DFT results

When Rb2CdGeS4 in I-4 is calculated with DFT-LDA, the volume of the unit cell is 422.6 Å³ and the number of atoms in the cell is 16. When Mg3Rh2In7 in C2/c is calculated with DFT (r2SCAN), the volume of the unit cell is 1060 Å³, the number of atoms in the cell is 48 and the volume per atom is 22.09 Å³. When ZrN in P63/mmc is calculated with DFT-LDA, the volume of the unit cell is 46.19 Å³ and the number of formula units Z is 2. When Li2HfIn3 in P4/mmm is calculated with HISS, the volume of the unit cell is 116.5 Å³ and the number of atoms in the cell is 6. When RuCoPtSi6 in I4mm is calculated with DFT (PBE), the volume of the unit cell (18 atoms) is 265.0 Å³. We ran DFT (r2SCAN) on BaZnAuGa2 in Imm2 and found that its volume of the unit cell (Z = 2) is 223.9 Å³. When LaBiSe in P4/nmm is calculated with DFT (r2SCAN), the volume of the unit cell (6 atoms) is 178.7 Å³ and the volume per atom is 29.78 Å³. We ran PBE0 on CaBi2 in Cmcm and found that its volume of the unit cell (12 atoms) is 371.5 Å³. When BaSr3O4 in Cmmm is calculated with DFT (r2SCAN), the volume of the unit cell is 292.3 Å³ and the number of atoms in the cell is 16. When NaSrBiF6 in P3 is calculated with hybrid DFT (HSE06), the volume of the unit cell (9 atoms) is 126.6 Å³ and the volume per atom is 14.07 Å³. When Cr3Mo3CN5 in P3m1 is calculated with DFT (PBE), the volume of the unit cell is 115.4 Å³ and the number of atoms in the cell is 12. We ran r²SCAN+rVV10 on Ta4Cu in I4/m and found that its volume of the unit cell (10 atoms) is 168.3 Å³. When AgCuIn2Te2Se2 in C2 is calculated with r²SCAN+rVV10, the volume of the unit cell is 457.9 Å³, the number of formula units Z is 2 and the volume per atom is 28.62 Å³. When antiperovskite Mg3NAs is calculated with DFT-LDA, the volume of the unit cell (5 atoms) is 73.25 Å³. When Y8Ni4Al3Ga in I4/mmm is calculated with SevenNet-l3i5 (machine-learned potential), the volume of the unit cell is 686.1 Å³ and the number of formula units Z is 2. When gamma-Fe2SiO4 is calculated with CHGNet 0.3.0 (machine-learned potential), the volume of the unit cell is 585.5 Å³, the number of atoms in the cell is 56 and the volume per atom is 10.46 Å³. When IrO2 in P42/mnm is calculated with DFT (PBEsol), the volume of the unit cell (Z = 2) is 63.12 Å³. We ran DFT (PBEsol) on MnPdGa2 in P4/mmm (remark: not the ground state) and found that its volume of the unit cell (Z = 1) is 53.88 Å³. When CsCl2 in C2/m is calculated with PET-OMat-S (machine-learned potential), the volume of the unit cell (12 atoms) is 503.8 Å³. When ScInNb2O8 in P2 is calculated with PET-OMAD-S (machine-learned potential), the volume of the unit cell is 141.6 Å³ and the number of atoms in the cell is 12. When SiBr2Cl2 in C2/c is calculated with r²SCAN+rVV10, the volume of the unit cell is 608.6 Å³ and the number of formula units Z is 4. We ran DFT (r2SCAN) on In3AlN4 in Pm and found that its volume of the unit cell is 113.2 Å³ and its number of formula units Z is 1. We ran HISS on Na2BaSrP2 in P-4m2 and found that its volume of the unit cell is 184.4 Å³ and its number of atoms in the cell is 6. We ran PET-OMat-S (machine-learned potential) on Co2NiCu5 in C2/m and found that its volume of the unit cell (Z = 2) is 183.7 Å³ and its volume per atom is 11.48 Å³.